## FeTi0.267Si0.733 [Pm-3m, cubic], random solid solution
HSE results
calculated E_gap: 1.04 eV